With r2SCAN+rVV10, we obtain for Be₂Ge₂PSb₃ in C2, no. 5 a magnetic moment of 0.00 μB/formula unit.

Calculations on CaN₅Ti₄ in I4/m, no. 87 with r2SCAN yield a magnetic moment of 0.00 μB/formula unit.

With r2SCAN, we obtain for BaTiF6 in R-3m a magnetic moment of 0.00 μB/formula unit.

With r2SCAN, we obtain for In₂N₄SiZn in I4̄, no. 82 a magnetic moment of 0.00 μB/formula unit.

Calculations on CuAg in P4/mmm with r2SCAN yield a magnetic moment of 0.00 μB/formula unit.

With PBE+D3(BJ), we obtain for S₂Se₂VW in P3m1, no. 156 (remark: another spin order may be lower) a magnetic moment of 0.82 μB/formula unit.

Calculations on As₃S₄Y₈ in C2/m, no. 12 with r2SCAN yield a magnetic moment of 0.00 μB/formula unit.

With r2SCAN, we obtain for Al₂FeY₆ in P6̄2m, no. 189 a magnetic moment of 1.24 μB/formula unit.

Calculations on CsErS₂ in R3̄m, no. 166 with PBEsol+SOC (remark: other calculations of this phase find no net moment) yield a magnetic moment of 2.86 μB/formula unit.

Calculations on F₆Fe₂Rb in Fd3̄m, no. 227 with r2SCAN+rVV10 yield a magnetic moment of 0.00 μB/formula unit.

With r2SCAN, we obtain for Cr₃FeMo₂ in R3̄m, no. 166 a magnetic moment of 0.00 μB/formula unit.

With r2SCAN, we obtain for Li2V3NbO8 in Cc a magnetic moment of 0.00 μB/formula unit.